DFT results

At the DFT-PBEsol level, hexagonal YPdAl (P-62m, hexagonal) shows a phonon-limited basal-plane resistivity at 300 K of 65.19 micro-ohm cm, a ρ_ph(300 K) along c of 21.26 micro-ohm cm, a dimensionless electron–phonon coupling λ_el-ph of 0.499 and an electron mean free path at 300 K of 3.780 nm.

According to DFT-PBEsol, NbNiAs (P-62m, hexagonal) (at the lattice parameters of MoNiAs) has a phonon-limited basal-plane resistivity at 300 K of 53.31 micro-ohm cm, a ρ_ph(300 K) along c of 38.94 micro-ohm cm, a dimensionless electron–phonon coupling λ_el-ph of 0.374 and an electron mean free path at 300 K of 4.344 nm.

At the DFT-r2SCAN level, TiTa2Mo5 (I4/mmm, tetragonal) shows a phonon-limited basal-plane resistivity at 300 K of 6.581 micro-ohm cm, a ρ_ph(300 K) along c of 6.437 micro-ohm cm, a dimensionless electron–phonon coupling λ_el-ph of 0.329 and an electron mean free path at 300 K of 11.44 nm.

According to DFT-r2SCAN, Nb4C2PS (P-6m2, hexagonal) has a phonon-limited basal-plane resistivity at 300 K of 28.05 micro-ohm cm, a ρ_ph(300 K) along c of 52.72 micro-ohm cm, a dimensionless electron–phonon coupling λ_el-ph of 0.669 and an electron mean free path at 300 K of 4.425 nm.